Q: What does HSE06+D3 give for a sheet of AlGeTe3 in P-31m (2 layers)?
A: The CBM depth below vacuum is 3.82 eV.

When SrBi2Ta2O9 (Cmc21) is measured, the surface electron affinity is 3.4 eV (film, XPS).
Q: What does DFT (r2SCAN) give for the (101) surface of SrBi2Ta2O9 in I4/mmm (ending in half a plane of O over Bi, from the bulk band edges)?
A: The CBM depth below vacuum is 3.55 eV.